First-principles data

HSE06 predicts that the (100) facet of Sn2Te5 (C2/m, no. 12) (outermost layer SnTe, subsurface Te, from the bulk band edges) has a surface ionization potential (IP) of 4.53 eV.
HSE06 gives the (100) surface of PbZr3O7 (P21/m) (ending in O over ZrO, from the bulk band edges) a surface ionization potential (IP) of 6.39 eV.
r2SCAN predicts that the (100) surface of Rb2Cu2TiS4 (P42/mcm) (ending in half a plane of Cu over Rb, from the bulk band edges) has a surface ionization potential (IP) of 3.71 eV.
HSE06 predicts that the (100) facet of defect chalcopyrite HgAl2S4 (outermost layer half a layer of S, subsurface half a layer of S and HgAl2, from the bulk band edges) has a surface ionization potential (IP) of 7.92 eV.
HSE06 predicts that the (101) facet of Na2Mg2NiH6 (Pnma, no. 62) (outermost layer Na, subsurface NaH2, from the bulk band edges) has a surface ionization potential (IP) of 3.36 eV.
r2SCAN predicts that the (110) facet of indium disilicate (C2/m, no. 12) has a surface ionization potential (IP) of 7.58 eV.
r2SCAN gives the (110) facet of Ba3Ca2Si2N6 (C2/c, no. 15) (outermost layer N, subsurface Ba, from the bulk band edges) a surface ionization potential (IP) of 2.18 eV.
HSEsol predicts that a sheet of Hf2TiS4Se2 has an ionization potential (IP) of 6.35 eV.